Computed values

Sr2IrPtIn4 (Amm2, no. 38) by DFT-r2SCAN => calculated VBM–CBM gap 0.0 eV
anatase TiO2 (I41/amd, no. 141), defect pair of a Nb-on-Ti substitution and a Ti-site vacancy by DFT-HSE06 (remark: shallow levels aren't counted) => min. stable charge state -3 e
GdCuS2 (P21/c, no. 14) by DFT-r2SCAN => formation energy -1.6 eV/atom
Sr(NO3)2 (Fdd2) by DFT-r2SCAN (remark: signs depend on the cell's orientation) => second-harmonic generation coefficient d31 -0.75 pm/V, second-harmonic generation coefficient d33 0.61 pm/V, second-harmonic generation coefficient d32 0.35 pm/V
NaH3F4 (R-3c, no. 167) by DFT-r2SCAN => valence-band hole effective mass within the ab plane 6.6 m₀, c-axis hole effective mass 4.3 m₀
V4AuC3 (P63/mmc, no. 194) by DFT-r2SCAN => electronic density of states at the Fermi level N(E_F) 0.56 per eV per atom
cubic perovskite CsCaF3 (Pm-3m) by DFT-r2SCAN => high-frequency edge of the phonon DOS 454 cm^-1, highest longitudinal-optic mode frequency at the Brillouin zone centre 454 cm^-1, mean phonon frequency 191 cm^-1, Debye temperature from the mean lattice vibrational frequency 367 K, largest gap in the phonon spectrum 26 cm^-1, ZPVE 35.5 meV per atom
Ba2Pd4AuGa3 (P-4m2, no. 115) by DFT-r2SCAN => elastic stiffness constant C11 104 GPa, elastic stiffness constant C12 56.9 GPa, elastic stiffness constant C13 73.4 GPa, elastic stiffness constant C33 112 GPa, elastic stiffness constant C44 20.3 GPa, elastic stiffness constant C66 9.3 GPa
TbPt2Si2 (I4/mmm) by DFT-r2SCAN => resistivity–mean free path product along the worst axis 12.5 ×10⁻¹⁶ Ω m²
GaAl2N3 (I-4m2, no. 119) by DFT (LDA) => reciprocal of the direction-averaged inverse hole effective mass 0.621 m₀
BeZnPo2 (I-42d) by HSE06+D3 => net magnetization 0.0 μB/atom
Cd3Te2Se (010) (Cc, no. 9), Cd2TeSe-terminated, with Cd beneath, from the bulk band edges by DFT-HSE06 => surface ionization potential 5.9 eV
Ca3Y3AgS8 (R-3m, no. 166) by DFT-r2SCAN => E_hull 98 meV per atom, cohesive energy (E_coh) 5.12 eV/atom, ρ 3.56 g/cm³
Fe2MnSi (Fm-3m) by DFT-r2SCAN => imaginary part of the interband dielectric function at 0.5 eV 33, imaginary part of the interband dielectric function at 0.75 eV 38, imaginary part of the interband dielectric function at 1 eV 25, imaginary part of the interband dielectric function at 1.25 eV 26, imaginary part of the interband dielectric function at 1.5 eV 25, imaginary part of the interband dielectric function at 2 eV 21
BaNi2S4 (P21/m, no. 11) by r2SCAN + SOC (remark: The undoped crystal's own electrons and holes change the coefficient by 10 μV/K or more up to 10¹⁸ per cm³ at 600 K and up to 10²⁰ at 900 K, and the second set's often at heavier doping and lower temperature too. Those values, of which some even have their sign reversed, hang on the gap, and on giving electrons and holes the same relaxation time. r2SCAN usually makes a gap too narrow. HSE06 gives these bands a gap of 1.95 eV) => thermoelectric power of the undoped crystal at 600 K -375 μV/K, thermoelectric power of the undoped crystal at 900 K -320 μV/K
Cr2MnPt9 (P4/mmm, no. 123) by DFT-r2SCAN => number of 3d electrons per chromium atom in filled states 4.9, chromium 3d band centre (filled states only, Fermi level at zero) -2.06 eV, number of 3d electrons per manganese atom in filled states 5.5, manganese 3d band centre (filled states only, Fermi level at zero) -2.92 eV, number of 5d electrons per platinum atom in filled states 9.0, platinum 5d band centre (filled states only, Fermi level at zero) -3.60 eV